DFT results

| Crystal | Space group | Case | Theory | Remark | Result |
|---|---|---|---|---|---|
| Bi2CuO6Re | C2/m | - | DFT (PBEsol) | doubtful: two programs disagree under PBEsol | N(E) within ~0.2 eV of EF 0.274 states/eV per atom |
| Ba2Bi2Sn(100) | P4/mbm | 21.0 Å slab | MGGAC | doubtful | N(E) within ~0.2 eV of EF 0.338 states/eV per atom |
| AlSiSrZn2 | I4mm | - | DFT (PBEsol) | - | N(E) within ~0.2 eV of EF 0.225 states/eV per atom; G_VRH 48.80 GPa; Hill Young's modulus EH 117.4 GPa; elastic tensor component C11 118.1 GPa; elastic tensor component C12 29.28 GPa; elastic tensor component C13 42.27 GPa |
| Hf5TaFe4 | P4/mmm | - | optB88-vdW | - | N(E) within ~0.2 eV of EF 0.579 states/eV per atom |
| Fe5MnPd2 | Pmmm | (001) in-plane biaxial strain of +1% | DFT (PBEsol) | - | N(E) within ~0.2 eV of EF 0.824 states/eV per atom; spin polarisation in the vicinity of the Fermi level -46.17 %; maximum local spin moment 3.361 μB; elastic strain energy 0.815 meV/atom; mean in-plane normal stress in the tension-positive convention 1.053 GPa |
| CdLu | - | thin (110)-oriented layer, ~13 Å thick | WC | - | N(E) within ~0.2 eV of EF 0.895 states/eV per atom |
| TaFe6Ga | P4/mmm | +3% uniaxial strain along [001] | TM | - | N(E) within ~0.2 eV of EF 0.496 states/eV per atom; spin polarisation in the vicinity of the Fermi level -38.42 %; maximum local spin moment 2.183 μB |
| NbO6Ti2 | P-31m | - | mBEEF | - | N(E) within ~0.2 eV of EF 0.476 states/eV per atom; spin polarisation in the vicinity of the Fermi level 88.53 %; maximum local spin moment 0.357 μB |
| Cd3SeC3 | P-6m2 | - | vdW-DF3-opt2 | - | N(E) within ~0.2 eV of EF 0.346 states/eV per atom |
| Al3Sc2Zn | R-3m | (0001) in-plane biaxial strain of +1.5% | AM05 | - | N(E) within ~0.2 eV of EF 0.738 states/eV per atom; elastic strain energy 5.012 meV/atom; mean in-plane normal stress in the tension-positive convention 3.060 GPa |
| Au2NbV | P4/mmm | (110) in-plane biaxial strain of +1.5% | DFT (r2SCAN) | - | N(E) within ~0.2 eV of EF 1.064 states/eV per atom; mean carrier speed at the Fermi energy 3.463 10⁵ m/s; elastic strain energy 4.375 meV/atom; mean in-plane normal stress in the tension-positive convention 3.450 GPa |
| PbTe5Zn4 | I4/mmm | - | DFT (PBEsol) | - | N(E) within ~0.2 eV of EF 0.391 states/eV per atom |
| Ba2OPb2Sb2 | I4/mmm | - | DFT (LDA) | - | N(E) within ~0.2 eV of EF 0.185 states/eV per atom |
| MoP2 | C2/m | 3 GPa | hybrid DFT (HSE06) | - | N(E) within ~0.2 eV of EF 0.117 states/eV per atom |
| CuHfTi | P4/nmm | - | DFT (r2SCAN) | - | N(E) within ~0.2 eV of EF 0.502 states/eV per atom |
| MnTe4Ti | C2/m | 4 GPa | r2SCAN+rVV10 | - | N(E) within ~0.2 eV of EF 0.379 states/eV per atom; spin polarisation in the vicinity of the Fermi level 54.31 %; maximum local spin moment 3.601 μB |